Calculated properties

HfTi$_{2}$IrAu$_{2}$Al$_{3}$ (Amm2, no. 38) by optB88-vdW -> unit cell volume (18 atoms) 308.0 Å³
L12 MgPt$_{3}$ by revTPSS -> unit cell volume (Z = 1) 59.80 Å³, volume per atom 14.95 Å³
CuAlW$_{2}$O$_{8}$ (C2/c, no. 15) by PET-MAD-S 1.6 (machine-learned potential) -> volume of the conventional unit cell (Z = 4) 499.8 Å³
Cd2PbSnS4 (Cmmm) by r2SCAN meta-GGA -> unit cell volume 365.7 Å³, number of atoms in the cell 16